According to SevenNet-0+D3(BJ) (machine-learned potential), AgGaP2Se5S in P1 has a unit cell volume (10 atoms) of 223.3 Å³.

According to r2SCAN+D3(BJ), Sb6Se6TeS2 in Cm has a unit cell volume of 818.7 Å³ and a number of formula units Z of 2.

At the MACE-MPA-0 (machine-learned potential) level, Ta4Fe4BiSb3 in P-43m shows a unit cell volume of 207.6 Å³ and a number of formula units Z of 1.

At the DFT (PBEsol) level, HgCd3S4 in P-4m2 shows a unit cell volume of 199.9 Å³ and a number of formula units Z of 1.

According to DFT-LDA, CrN2 in P-6m2 has a unit cell volume of 22.47 Å³, a number of atoms in the cell of 3 and a volume per atom of 7.489 Å³.

According to SevenNet-0 (machine-learned potential), Li2TiWO6 in P4/mmm has a unit cell volume of 117.2 Å³, a number of atoms in the cell of 10 and a volume per atom of 11.72 Å³.

At the DFT (PBEsol) level, GeSi2N4 in Pm shows a unit cell volume of 154.9 Å³, a number of atoms in the cell of 14 and a volume per atom of 11.07 Å³.

According to DFT (PBEsol), NiMo8 in I4/mmm has a unit cell volume (Z = 2) of 267.7 Å³.

At the r2SCAN meta-GGA level, NdMg2Ni in Cmcm shows a unit cell volume of 343.5 Å³, a number of atoms in the cell of 16 and a volume per atom of 21.47 Å³.

According to DFT-LDA, PbC in P63/mmc has a unit cell volume (Z = 2) of 64.39 Å³.

At the r2SCAN+U level, Pb8Cu2O9 in P1 shows a unit cell volume (19 atoms) of 396.3 Å³.

According to MACE-MPA-0 (machine-learned potential), CdSn2Se2Te in Imm2 has a unit cell volume (12 atoms) of 337.2 Å³ and a volume per atom of 28.10 Å³.